Simulation summary

SrPdCuP2 (space group I-4m2) by r2SCAN → unscreened plasma energy of free electrons 4.36 eV, least unscreened plasma energy over polarisations 4.29 eV, lowest plasmon 15.83 eV, plasmonic quality −ε1/ε2 at 633 nm 0.01, sunlight absorbed by an opaque piece 54 %, daylight through a 10 nm film 40 %
tetragonal Al$_5$Ga$_3$La$_2$ (space group P$\bar{4}$m2) by r2SCAN → unscreened plasma energy of free electrons 4.69 eV, least unscreened plasma energy over polarisations 4.47 eV, lowest plasmon 13.53 eV, plasmonic quality −ε1/ε2 at 633 nm 0.24, sunlight absorbed by an opaque piece 35 %, daylight through a 10 nm film 18 %